K4BiF (space group Cmcm) by r2SCAN+rVV10 → m_e*[001] 0.17 mₑ, electron effective mass m_e* along the b direction 0.17 mₑ, electron effective mass along [100] 0.18 mₑ
GaMoTe2 (space group P1) by r2SCAN+rVV10 → mean atomic volume 30 Å³ per atom
a-Zn0.46In0.31Zr0.23O1.385 by r2SCAN+rVV10 (remark: a learned potential made the glass) → specific heat capacity in the harmonic approximation at 100 K 0.196 kJ/(kg K), specific heat capacity in the harmonic approximation at 150 K 0.285 kJ/(kg K), specific heat capacity in the harmonic approximation at 200 K 0.352 kJ/(kg K), specific heat capacity in the harmonic approximation at 250 K 0.400 kJ/(kg K), specific heat capacity in the harmonic approximation at room temperature 0.434 kJ/(kg K), specific heat capacity in the harmonic approximation at 400 K 0.476 kJ/(kg K)
KBaScF6 (space group P-31c) by r2SCAN → modulus of the barium nuclear quadrupole coupling e²Qq/h 31.2 MHz, highest Ba NQR frequency 15.6 MHz, V_zz(Sc) 0.70 ×10²¹ V/m², EFG asymmetry parameter η at the Sc site 0.00, modulus of the scandium nuclear quadrupole coupling e²Qq/h 3.72 MHz, highest Sc NQR frequency 0.797 MHz
2H-WS2 (space group P63/mmc), O on S's site next to O on S's site by r2SCAN → E_bind (energy cost of separating the pair) for (O_S-O_S)[0] from O_S[0] + O_S[0] 0.20 eV
Tb2OSeF2 (space group P63/m), T = 600 K by r2SCAN → median heat-carrier speed in the most thermally conductive direction 1.6 km/s, median lifetime of heat-carrying phonons along the direction of highest thermal conductivity 3.5 ps
Sn4Ge2SeTe5 (space group P3m1) by HSE06 → calculated E_gap 0.3 eV
wurtz-kesterite Cu2ZnSiS4 by r2SCAN (remark: signs depend on the cell's orientation) → piezoelectric matrix element d11 (strain-charge form) -1.7 pC/N, piezoelectric matrix element d12 (strain-charge form) 1.0 pC/N, piezoelectric matrix element d13 (strain-charge form) 1.2 pC/N, piezoelectric matrix element d15 (strain-charge form) 0.1 pC/N, piezoelectric matrix element d24 (strain-charge form) -0.4 pC/N, piezoelectric matrix element d26 (strain-charge form) 2.4 pC/N
TlSn2Br5 (space group I4/mcm), (101) facet by r2SCAN+rVV10 → surface formation energy 0.2 J m-2
LiLa4MoTc2O12 (space group P-1) by HSE06 → calculated smallest valence-to-conduction band separation at the same k-point 2.05 eV, mass density 6.87 g/cm3, energy relative to the most stable decomposition products 13 meV/atom
Sc2Rh3Zn (space group P-3m1) by r2SCAN → bulk modulus 161 GPa
SrCdAsH (space group P63mc) by r2SCAN → V_zz(As) -8.83 ×10²¹ V/m², EFG asymmetry parameter η at the As site 0.00, modulus of the arsenic nuclear quadrupole coupling e²Qq/h 66.4 MHz, highest As NQR frequency 33.2 MHz, V_zz(H) 0.32 ×10²¹ V/m², EFG asymmetry parameter η at the H site 0.00
EuPdIn2 (space group Cmcm) by r2SCAN → net magnetization 1.8 μB/atom
O1-NiO2, carbon dopant on an oxygen site by HSE06 (remark: further charges may be stable) → charge-state transition level (0/-) referenced to the VBM 1.60 eV, charge-state transition level (0/-) under the CBM 0.89 eV
Bi4In2S9 (space group P-3c1), In on Bi's site, site 4d at 1/3 2/3 0.31, in the growth that favours it most by r2SCAN+rVV10 with HSE06 band edges (remark: further charges may be stable) → defect formation energy E^f for a mid-gap Fermi level -0.05 eV
Tl4I3F (space group Immm) by r2SCAN+rVV10 → per-atom electron population of the occupied F(2p) states 5.6, barycentre of the filled part of the F 2p band referenced to the valence band edge E_v -3.46 eV
Ba2Pt6GeB (space group R-3m) by r2SCAN → modulus of the germanium nuclear quadrupole coupling e²Qq/h 48.9 MHz, highest Ge NQR frequency 8.15 MHz, EFG asymmetry parameter η at the B site 0.00
rutile TiO2 (space group P42/mnm) by r2SCAN → modulus of the oxygen nuclear quadrupole coupling e²Qq/h 1.61 MHz, highest O NQR frequency 0.431 MHz
marcasite-type CoSe2, (120) facet, top layer half a plane of Co, then 2 Se by r2SCAN → vacuum work function 5.3 eV
beta-KSiH3 (space group Pnma) by HSE06 → calculated smallest valence-to-conduction band separation at the same k-point 3.24 eV, calculated E_gap with SO coupling 3.24 eV
β-AgVO3 (space group Cm) by r2SCAN → ratio of bulk to shear moduli (K/G) 4.98, longitudinal wave velocity 4.53 km/s, v_t 1.80 km/s, average sound velocity 2.04 km/s, Debye temperature T_D 263 K, minimum lattice thermal conductivity 0.84 W/(m K)
LiNpHfS4 (space group Imma) by r2SCAN → V_zz(Li) 0.02 ×10²¹ V/m², V_zz(Hf) -9.08 ×10²¹ V/m², EFG asymmetry parameter η at the Hf site 0.18, modulus of the hafnium nuclear quadrupole coupling e²Qq/h 740 MHz, highest Hf NQR frequency 158 MHz
Li3NbO4 (space group P2/c), manganese dopant on a lithium site, Wyckoff position 2f (0.5, 0.87, 0.25) by HSE06 (remark: further charges may be stable) → charge-state transition level (3+/2+) referenced to the VBM 1.92 eV, charge-state transition level (3+/2+) under the CBM 3.56 eV, charge-state transition level (2+/+) referenced to the VBM 2.69 eV, charge-state transition level (2+/+) under the CBM 2.79 eV
SrRh2O4 (space group Pnma) by r2SCAN → hull distance 0.0 meV/atom, cohesive energy (E_coh) 5.04 eV/atom, mass density 7.38 g/cm3
bixbyite In2O3 (space group Ia-3), oxygen vacancy by PBE0 → charge-state transition level (2+/+) referenced to the VBM 2.93 eV
BeAu2SiTe4 (space group I-4) by r2SCAN → EPC constant λ at a p-type doping level of 0.1 holes/atom (r2SCAN) 0.64, logarithmic average frequency of the Eliashberg function α²F(ω) from r2SCAN with 0.1 doped holes per atom 6.6 meV, anisotropic T_c at a doping of 0.1 holes per atom (r2SCAN) 1.9 K, superconducting T_c at 0.1 holes/atom (r2SCAN) 1.7 K
P63/mmc Ta2AlC(0001) on a Pnma Ca2Ge(001) substrate by r2SCAN+rVV10 (remark: this method failed a lab check: work of separation) → ideal work of separation 2.31 J m-2
AgPtTe4 (space group P2/m) by r2SCAN+rVV10 → Ag 4d partial density of states at the Fermi level per eV per Ag atom 0.16, Pt 5d partial density of states at the Fermi level per eV per Pt atom 0.23, Te 5s partial density of states at the Fermi level per eV per Te atom 0.019, Te 5p partial density of states at the Fermi level per eV per Te atom 0.47
Mg2Zr3TiC2 (space group P3m1) by r2SCAN → net magnetization 0.0 μB/atom
V2Pd8NiRu (space group C2/m) by PBEsol → wavenumber of the lowest-lying optical phonon at the Brillouin zone centre (negative if imaginary) -58.42 1/cm
CaInMoF6 (space group P-31c) by r2SCAN+U → m_h (∥ ab) 2.4 mₑ, hole eff. mass (c direction) 1.7 mₑ
La2PbI2 (space group P-3m1), 2D sheet, 1 ML by r2SCAN+D3(BJ) → E_form -1.5 eV/atom